DFT results

When La2Rh3ZnGe4 (P-4m2) is calculated with r2SCAN, the La 5d contribution to N(E_F) in states per eV per La atom is 0.64, the La 4f contribution to N(E_F) in states per eV per La atom is 0.084, the Rh 4d contribution to N(E_F) in states per eV per Rh atom is 0.59, the Zn 3d contribution to N(E_F) in states per eV per Zn atom is 0.017, the Ge 4s contribution to N(E_F) in states per eV per Ge atom is 0.027 and the Ge 4p contribution to N(E_F) in states per eV per Ge atom is 0.44.
We ran r2SCAN on Pd5TlP (P4/mmm) and found that its median phonon energy weighted by contribution to the resistivity at 77 K is 10 meV.
We ran r2SCAN on RbNb4O5F (P4/mmm) and found that its shear modulus is 100 GPa and its Young's modulus E is 248 GPa.
We ran r2SCAN+rVV10 on zinc tin antimonide (P-4m2) and found that its average Zn Bader charge is 0.32 e, its average Sn Bader charge is 0.37 e and its average Sb Bader charge is -0.34 e.
When NaAgMnTe2 (P3m1) is calculated with LDA (remark: not the ground state), the maximum spin magnetic moment on a single atom is 4.094 μB.
We ran HSE06 + spin-orbit coupling on Sr2Ca2As2O (I4/mmm) and found that its ratio of electrical conductivity to relaxation time at 900 K without doping is 0.00019 ×10¹⁸ per Ω m s.
We ran r2SCAN on La(SH)3 (P63/m) (remark: without LO-TO splitting) and found that its highest Γ-point phonon frequency is 2685 cm-1.
We ran OFR2 on Ir3Co (I4/mmm) and found that its net magnetic moment μ is 0.4 μB per atom.